First-principles data

crystal, symmetry, method, result
Ag2SrTa2Te7, I4/mmm, DFT-PBEsol, cell volume 704.0 Å³; number of formula units Z 2; volume per atom 29.33 Å³
Ag2Au3, "I4/mmm, tetragonal", DFT (r2SCAN), cell volume 174.0 Å³; number of atoms in the cell 10; volume per atom 17.40 Å³
CaLaAs, "I4/mmm, tetragonal", r2SCAN+rVV10, cell volume 332.4 Å³; number of formula units Z 4
Mg2Zn3Se2Te3, "R3m, rhombohedral", r2SCAN+D4, cell volume (hexagonal axes) 828.3 Å³; number of formula units Z 3
In2Al2PAs3, "P3m1, trigonal", SOGGA, cell volume 196.3 Å³; number of atoms in the cell 8
Ti2MoCu, "P4/mmm, tetragonal", rev-vdW-DF2, cell volume 60.03 Å³; number of formula units Z 1
rhombohedral CrCl3, -, r2SCAN+rVV10, "cell volume (hexagonal axes, 24 atoms) 530.2 Å³"
cinnabar-type CdTe, -, DFT-PBEsol, cell volume 180.3 Å³; number of formula units Z 3; volume per atom 30.05 Å³
BaSr2CaMg4Co4Ga8, "I4/mmm, tetragonal", hybrid DFT (HSE06), cell volume 820.2 Å³; number of formula units Z 2
Ta2MoB6, "P6/mmm, hexagonal", DFT (r2SCAN), cell volume 81.09 Å³; number of atoms in the cell 9; volume per atom 9.010 Å³
Cs2TiBr5I, I4mm, optPBE-vdW, cell volume (18 atoms) 664.0 Å³
InAl3N3As, Pm, hybrid DFT (HSE06), cell volume (Z = 1) 112.1 Å³; volume per atom 14.01 Å³
PN2Br5, "P1, triclinic", BEEF-vdW, cell volume 290.7 Å³; number of atoms in the cell 8
TiNb2TaC4, "Pmm2, orthorhombic", hybrid DFT (HSE06), cell volume 86.28 Å³; number of formula units Z 1
BaSrHfTiO6, "P4/nmm, tetragonal", DFT-PBEsol, cell volume (20 atoms) 263.6 Å³
AgMg2Ga2NOF12, Cm, DFT (r2SCAN), cell volume 532.8 Å³; number of formula units Z 2